Rb2TaSBr5 [I4mm, No. 107], constrained to the Cs2TaSBr5 lattice by HSE06 -> calculated band gap 2.87 eV
C40 MoSi2, In_Mo, 1/9 substitution by HSE06 -> calculated gap between filled and empty levels 0.000 eV
K4AuOCl [Cmcm, No. 63] by r2SCAN+rVV10 -> calculated band gap 1.15 eV
Zr3InS [Cmcm, No. 63] by r2SCAN -> states at the Fermi level 0.58 per eV per atom
Mo2InGaO8 [Imm2] by PBEsol -> density of states within about 0.4 eV of the Fermi level 0.385 states/eV per atom, spin polarisation near the Fermi level 37.73 %, largest spin moment on one atom 0.951 μB, energy of mixing from MoGaO4 and MoInO4 in the I41md structure 9.584 meV/atom
ruthenium disulfide (100) deposited on tetragonal lead titanate (100) by r2SCAN+rVV10 -> work of separation 0.99 J/m², shortest distance across 2.55 Å, interface dipole -0.49 eV
Hf4Ta2TlB8Bi [Imm2] by PBEsol -> net magnetic moment 0.00 μB per atom
Pb2SnZnS4 [Pm] by PBEsol -> mean electron effective mass 0.49 electron masses